Calculated properties

Calculations on orthorhombic NaIrO$_{3}$ (sodium iridium oxide) in Cmcm (wavelength: 633, thickness: 10) with GGA-PBEsol yield a least plasma energy over polarisations of 0.41 eV, a width of the clear window above the lowest plasmon of 0.29 eV, a reflectance at 633 nm of 17 %, a plasmonic quality −ε1/ε2 at 633 nm of 0.00, a lightness L* of 58 and a redness a* of -14.
With r²SCAN+rVV10, we obtain for monoclinic Li$_{3}$Cu$_{4}$S$_{4}$ (lithium copper sulfide) in P2/m a least plasma energy over polarisations of 0.76 eV, a share of sunlight that a flat surface absorbs of 71 %, a plasmonic quality −ε1/ε2 at 633 nm of 0.00 and a reflectance at 633 nm of 19 %.
Calculations on tetragonal Pt$_{4}$Al$_{5}$Si$_{3}$ (platinum aluminum silicide) in I$\bar{4}$2m with r²SCAN yield a least plasma energy over polarisations of 5.89 eV, a share of sunlight that a flat surface absorbs of 26 %, a plasmonic quality −ε1/ε2 at 532 nm of 1.25, a reflectance at 532 nm of 57 %, a transmittance of daylight through a film 10 nm thick of 71 % and a contrast of the reflectance between polarisations at 532 nm of 2 points.
Calculations on YCCl in C2/m with r²SCAN+rVV10 yield a least plasma energy over polarisations of 0.33 eV, a share of sunlight that a flat surface absorbs of 74 %, a plasmonic quality −ε1/ε2 at 633 nm of 0.00, a reflectance at 633 nm of 18 %, a transmittance of daylight through a film 10 nm thick of 71 % and a contrast of the reflectance between polarisations at 633 nm of 6 points.
With r²SCAN, we obtain for orthorhombic LiNb$_{2}$O$_{5}$ (lithium niobium oxide) in Cmcm a least plasma energy over polarisations of 0.25 eV, a share of sunlight that a flat surface absorbs of 64 %, a plasmonic quality −ε1/ε2 at 633 nm of 0.00, a reflectance at 633 nm of 49 %, a transmittance of daylight through a film 10 nm thick of 96 % and a contrast of the reflectance between polarisations at 633 nm of 58 points.
Calculations on tetragonal Li$_{2}$Hg$_{2}$Al intermetallic in I4mm (wavelength: 350, thickness: 10) with GGA-PBEsol yield a least plasma energy over polarisations of 6.52 eV, a ratio of the second-greatest to the greatest of the three principal plasma energies of 1, a reflectance at 350 nm of 72 %, a plasmonic quality −ε1/ε2 at 350 nm of 1.57, a lightness L* of 93 and a redness a* of -2.
With r²SCAN+rVV10, we obtain for tetragonal Br$_{4}$Cs$_{2}$Sb in I4/mmm a least plasma energy over polarisations of 0.06 eV, a share of sunlight that a flat surface absorbs of 48 %, a plasmonic quality −ε1/ε2 at 633 nm of 0.00 and a reflectance at 633 nm of 62 %.
Calculations on tetragonal In$_{2}$SbTe$_{2}$ in I4/mmm with r²SCAN yield a least plasma energy over polarisations of 4.47 eV and a ratio of the second-greatest to the greatest of the three principal plasma energies of 1.
Calculations on orthorhombic BrFOW in Immm with r²SCAN+rVV10 yield a least plasma energy over polarisations of 0.22 eV, a share of sunlight that a flat surface absorbs of 58 %, a plasmonic quality −ε1/ε2 at 633 nm of 1.25 and a reflectance at 633 nm of 58 %.
With GGA-PBEsol, we obtain for CLu$_{2}$Sn MAX phase (wavelength: 633, thickness: 10) a least plasma energy over polarisations of 1.57 eV, a reflectance at 633 nm of 58 %, a plasmonic quality −ε1/ε2 at 633 nm of 0.23, a lightness L* of 78, a redness a* of 0.00 and a yellowness b* of 10.
With GGA-PBEsol, we obtain for YFe2SiC in Cmcm (wavelength: 633, thickness: 10) a least plasma energy over polarisations of 2.03 eV, a reflectance at 633 nm of 49 %, a plasmonic quality −ε1/ε2 at 633 nm of 0.00, a lightness L* of 75, a redness a* of 1 and a yellowness b* of 1.
With r²SCAN, we obtain for rhombohedral CaThSe$_{2}$ (calcium thorium selenide) in R$\bar{3}$m a least plasma energy over polarisations of 2.24 eV, a share of sunlight that a flat surface absorbs of 56 %, a plasmonic quality −ε1/ε2 at 633 nm of 0.06, a reflectance at 633 nm of 28 % and a share of daylight that a film 10 nm thick passes of 69 %.
Calculations on tetragonal Mg$_{2}$TiNiH$_{4}$ (magnesium titanium nickel hydride) in P4/mmm (wavelength: 1064, thickness: 10) with GGA-PBEsol yield a least plasma energy over polarisations of 2.82 eV, a reflectance at 1064 nm of 72 %, a plasmonic quality −ε1/ε2 at 1064 nm of 0.56, a lightness L* of 74, a redness a* of 6 and a yellowness b* of -4.
With r²SCAN+rVV10, we obtain for tetragonal Na$_{2}$SnBi intermetallic in P4/mmm a least plasma energy over polarisations of 1.89 eV, a share of sunlight that a flat surface absorbs of 22 %, a plasmonic quality −ε1/ε2 at 633 nm of 7.90, a reflectance at 633 nm of 69 % and a contrast of the reflectance between polarisations at 633 nm of 82 points.
With r²SCAN, we obtain for trigonal RbNb$_{3}$S$_{6}$ (rubidium niobium sulfide) in P$\bar{3}$m1 (wavelength: 555, thickness: 200) a least plasma energy over polarisations of 0.02 eV, a ratio of the second-greatest to the greatest of the three principal plasma energies of 1, a reflectance at 555 nm of 21 %, a plasmonic quality −ε1/ε2 at 555 nm of 0.00, a lightness L* of 54 and a redness a* of -2.
Calculations on tetragonal BaRhN (barium rhodium nitride) in P4/mmm (wavelength: 633, thickness: 10) with r²SCAN+D3 yield a least plasma energy over polarisations of 0.98 eV, a reflectance at 633 nm of 50 %, a plasmonic quality −ε1/ε2 at 633 nm of 0.00, a lightness L* of 74, a redness a* of 2 and a yellowness b* of 4.
Calculations on tetragonal CsPt$_{2}$Bi$_{2}$ intermetallic in I4/mmm with r²SCAN+rVV10 yield a least plasma energy over polarisations of 1.17 eV, a share of sunlight that a flat surface absorbs of 53 %, a plasmonic quality −ε1/ε2 at 1550 nm of 2.56, a reflectance at 1550 nm of 78 % and a contrast of the reflectance between polarisations at 1550 nm of 46 points.
With GGA-PBEsol, we obtain for hexagonal LuAl$_{2}$B$_{6}$ (lutetium aluminum boride) in P6/mmm (wavelength: 633, thickness: 10) a least plasma energy over polarisations of 5.57 eV, a reflectance at 633 nm of 50 %, a plasmonic quality −ε1/ε2 at 633 nm of 0.23, a lightness L* of 68, a redness a* of 12 and a yellowness b* of 5.
With r²SCAN+rVV10, we obtain for NaBa2O in Cmme (wavelength: 633, thickness: 10) a least plasma energy over polarisations of 2.11 eV, a ratio of the second-greatest to the greatest of the three principal plasma energies of 0.90, a width of the clear window above the lowest plasmon of 0.76 eV, a reflectance at 633 nm of 60 %, a plasmonic quality −ε1/ε2 at 633 nm of 1.37 and a lightness L* of 74.
Calculations on tetragonal PbTh$_{2}$N$_{2}$ (lead thorium nitride) in I4/mmm (wavelength: 633, thickness: 10) with r²SCAN yield a least plasma energy over polarisations of 1.51 eV, a width of the clear window above the lowest plasmon of 0.58 eV, a reflectance at 633 nm of 15 %, a plasmonic quality −ε1/ε2 at 633 nm of 0.00, a lightness L* of 56 and a redness a* of -4.
Calculations on trigonal HgTlBi intermetallic in P3m1 (wavelength: 800, thickness: 10) with GGA-PBEsol yield a least plasma energy over polarisations of 6.92 eV, a reflectance at 800 nm of 76 %, a plasmonic quality −ε1/ε2 at 800 nm of 0.94, a lightness L* of 86, a redness a* of 2 and a yellowness b* of -6.
Calculations on monoclinic Dy$_{2}$Sc$_{3}$S$_{6}$ (dysprosium scandium sulfide) in C2/m with r²SCAN yield a least plasma energy over polarisations of 3.89 eV, a share of sunlight that a flat surface absorbs of 53 %, a transmittance of daylight through a film 200 nm thick of 8 % and a ratio of the second-greatest to the greatest of the three principal plasma energies of 0.89.
With GGA-PBEsol, we obtain for trigonal TiNiP$_{8}$ (titanium nickel phosphide) in P$\bar{3}$1c (wavelength: 633, thickness: 10) a least plasma energy over polarisations of 3.01 eV, a ratio of the second-greatest to the greatest of the three principal plasma energies of 0.91, a reflectance at 633 nm of 54 %, a plasmonic quality −ε1/ε2 at 633 nm of 0.00, a lightness L* of 78 and a redness a* of -2.
With r²SCAN, we obtain for rhombohedral Ba$_{2}$Hg$_{2}$As (barium mercury arsenide) in R$\bar{3}$m a least plasma energy over polarisations of 0.82 eV, a share of sunlight that a flat surface absorbs of 55 %, a plasmonic quality −ε1/ε2 at 555 nm of 0.00, a reflectance at 555 nm of 47 %, a transmittance of daylight through a film 10 nm thick of 32 % and a contrast of the reflectance between polarisations at 555 nm of 32 points.